| compound | symmetry | theory | remark | result |
|---|---|---|---|---|
| ZnSiBiSb | I2₁2₁2₁, #24 | vdW-DF3-opt2 | - | unit cell volume (16 atoms) 465.8 Å³ |
| ZnO | I4/m, #87 | B3LYP | - | unit cell volume (16 atoms) 232.6 Å³ |
| Pb₂Mo₃C₃Sn₂ | P3m1, #156 | vdW-DF-cx | - | unit cell volume (10 atoms) 192.9 Å³ |
| MgSnSe₂ | P6₃mc, #186 | rVV10 | - | unit cell volume (8 atoms) 235.2 Å³; volume per atom 29.39 Å³ |
| Cd₂GeO₄ | I4̄2d, #122 | PBEsol+U | - | unit cell volume (Z = 4) 402.7 Å³ |
| SnLi₂GeSe₂S₂ | Fmm2, #42 | DFT-HSE06 | - | unit cell volume 732.9 Å³; number of formula units Z 4 |
| AlGa | P3̄m1, #164 | DFT-r2SCAN | - | unit cell volume (4 atoms) 67.28 Å³ |
| UPu6O12 | R-3 | DFT-r2SCAN | - | unit cell volume (hexagonal axes, 57 atoms) 868.7 Å³ |
| Ta₂SiO₇ | C2, #5 | r2SCAN+rVV10 | - | unit cell volume 1930 Å³; number of atoms in the cell 160 |
| K | Im3̄m, #229 | PET-OMat-S (machine-learned potential) | - | unit cell volume (2 atoms) 145.7 Å³; volume per atom 72.87 Å³ |
| FeMn₃Si₄ | R3, #146 | DFT-r2SCAN | - | unit cell volume (hexagonal axes) 278.4 Å³; number of atoms in the cell 24; volume per atom 11.60 Å³ |
| Sr2SSe | R-3m | DFT-r2SCAN | - | unit cell volume (hexagonal axes) 350.2 Å³; number of formula units Z 3 |
| NiCaOS | Pmmm, #47 | MACE-MPA-0 (machine-learned potential) | doubtful: it relaxed to a cell whose proportions differ from the given one's by over 8% | unit cell volume (4 atoms) 68.09 Å³ |
| Ga₂In₆PtO₈ | Fm3̄m, #225 | r2SCAN+rVV10 | - | unit cell volume 999.6 Å³; number of atoms in the cell 68 |
| PbSr₄O₅ | I4, #79 | DFT-PBEsol | - | unit cell volume (Z = 2) 338.9 Å³; volume per atom 16.95 Å³ |
| PtSnS₂Se₂ | P3m1, #156 | rVV10 | - | unit cell volume 277.7 Å³; number of formula units Z 2 |